Crystal & Symmetry & Method & Remark & Result \\
\hline
CdMgTe2 & I-42d, #122 & r2SCAN and r2SCAN+rVV10 & signs depend on the cell's orientation & electro-optic tensor element r63 -3.88 pm/V; electro-optic tensor element r41 -3.58 pm/V \\
O11Zr6 & Pmm2, #25 & r²SCAN & signs depend on the cell's orientation & electro-optic tensor element r51 11.9 pm/V; electro-optic tensor element r42 4.97 pm/V; electro-optic tensor element r23 -1.92 pm/V; electro-optic tensor element r13 1.46 pm/V; electro-optic tensor element r33 -1.10 pm/V \\
P3RhSi3 & P21, #4 & r²SCAN & signs depend on the cell's orientation & electro-optic tensor element r22 -0.94 pm/V; electro-optic tensor element r41 -0.48 pm/V; electro-optic tensor element r63 -0.43 pm/V; electro-optic tensor element r52 -0.42 pm/V; electro-optic tensor element r12 0.14 pm/V; electro-optic tensor element r32 0.12 pm/V \\
BiClTe & P63mc, #186 & r2SCAN and r2SCAN+rVV10 & signs depend on the cell's orientation & electro-optic tensor element r51 -5.86 pm/V; electro-optic tensor element r33 3.47 pm/V; electro-optic tensor element r13 0.40 pm/V \\
SSe3Zr2 & Pmn21, #31 & r2SCAN and r2SCAN+rVV10 & signs depend on the cell's orientation & electro-optic tensor element r42 3.69 pm/V; electro-optic tensor element r33 -3.33 pm/V; electro-optic tensor element r51 3.27 pm/V; electro-optic tensor element r23 -0.07 pm/V; electro-optic tensor element r13 -0.02 pm/V \\
Ge3Si13 & P1, #1 & r²SCAN & signs depend on the cell's orientation & electro-optic tensor element r33 0.02 pm/V; electro-optic tensor element r22 0.01 pm/V; electro-optic tensor element r11 -0.01 pm/V; electro-optic tensor element r43 0.01 pm/V; electro-optic tensor element r32 0.01 pm/V; electro-optic tensor element r13 0.00 pm/V \\
InLa3O6 & Cmc21, #36 & r²SCAN & signs depend on the cell's orientation & electro-optic tensor element r33 2.71 pm/V; electro-optic tensor element r51 -1.34 pm/V; electro-optic tensor element r13 -1.34 pm/V; electro-optic tensor element r42 -0.56 pm/V; electro-optic tensor element r23 -0.38 pm/V \\
Ga2MgTe4 & I-4, #82 & r2SCAN and r2SCAN+rVV10 & signs depend on the cell's orientation & electro-optic tensor element r41 -5.10 pm/V; electro-optic tensor element r63 -4.74 pm/V; electro-optic tensor element r13 1.44 pm/V; electro-optic tensor element r51 1.28 pm/V \\
F7PSn & P1, #1 & r2SCAN and r2SCAN+rVV10 & signs depend on the cell's orientation & electro-optic tensor element r21 -0.29 pm/V; electro-optic tensor element r12 -0.22 pm/V; electro-optic tensor element r61 -0.22 pm/V; electro-optic tensor element r32 0.20 pm/V; electro-optic tensor element r43 -0.17 pm/V; electro-optic tensor element r52 0.06 pm/V \\
N4O3Si3Y2 melilite & - & r²SCAN & signs depend on the cell's orientation & electro-optic tensor element r41 0.84 pm/V; electro-optic tensor element r63 0.81 pm/V \\
La2O6Te & P212121, #19 & r²SCAN & signs depend on the cell's orientation & electro-optic tensor element r63 0.94 pm/V; electro-optic tensor element r52 0.11 pm/V; electro-optic tensor element r41 0.02 pm/V \\
LiO5TeV & P212121, #19 & r²SCAN & signs depend on the cell's orientation & electro-optic tensor element r41 -6.82 pm/V; electro-optic tensor element r52 -4.30 pm/V; electro-optic tensor element r63 -3.13 pm/V \\